DFT results

CuZn2AlSe4 (space group I-42m, tetragonal), Cu on the Zn site by r2SCAN with HSE06 band edges -> (-/0) defect level above the top of the valence band 0.86 eV, (-/0) defect level below the bottom of the conduction band 1.38 eV
BaVAsO6 (space group P-31c, trigonal) by PBEsol -> electron effective mass m* 1.01 m₀
ZnGa2SiAs4 (space group I-42m, tetragonal), electron transport by r2SCAN + spin-orbit coupling -> thermoelectric power (TEP) at 900 K with doping of 1e+18 per cubic centimetre -546 μV K⁻¹, thermoelectric power (TEP) at 900 K with doping of 1e+19 per cubic centimetre -354 μV K⁻¹, thermoelectric power (TEP) at 900 K with doping of 1e+20 per cubic centimetre -197 μV K⁻¹, thermoelectric power (TEP) at 900 K with doping of 1e+21 per cubic centimetre -111 μV K⁻¹
CuP2Se (space group Pbca, orthorhombic), Cu monovacancy, at the chemical potential limit most favorable to the defect by r2SCAN+rVV10 with HSE06 band edges -> formation energy ΔE_f with the Fermi level at the center of the bandgap 0.25 eV
YbNi2As2 (space group I4/mmm, tetragonal) by MS-B86bl -> D(E) averaged from about 0.2 eV below to about 0.2 eV above E_F 0.457 states/eV per atom
MgSe (space group P3121) by HSE06 -> theoretical band gap E_g 2.6 eV; vs experiment: MgSe (zinc blende, F-43m): band gap 4.05 eV (300 K)
CsPbPuCl6 (space group P1, triclinic) by HSE06 -> theoretical band gap E_g 3.6 eV
Sr2Pt4Ga3Sb (space group P-4m2, tetragonal) by r²SCAN -> second-order elastic constant C11 156 GPa, second-order elastic constant C12 58.8 GPa, second-order elastic constant C13 93.0 GPa, second-order elastic constant C33 143 GPa, second-order elastic constant C44 29.6 GPa, second-order elastic constant C66 4.7 GPa
Fe9Co7 (space group Pm-3m) by r²SCAN -> shear elastic modulus 121 GPa, elastic modulus (E) 304 GPa
nickel monosilicide in contact with InGaP2(110) by r²SCAN -> interface energy per unit area 1.13 J/m²
SrCaZnSb2 (space group Cmc2_1, orthorhombic), evaluated at temperature T = 600 K by r2SCAN+rVV10 -> lattice thermal conductivity 0.95 W/(m·K), lattice thermal conductivity κ_pure of isotopically pure material 0.95 W/(m·K), lattice thermal conductivity at a grain size of 100 nm 0.83 W/(m·K), lattice thermal diffusivity 0.67 mm²/s, isochoric heat capacity per unit volume 1.41 MJ/(m³ K), anharmonic phonon linewidth as a percentage of phonon frequency (weighted by heat capacity) 4.4
Nb3Mn3BeSi2 (space group P-62m, hexagonal) by r²SCAN -> shear elastic modulus 114 GPa, elastic modulus (E) 276 GPa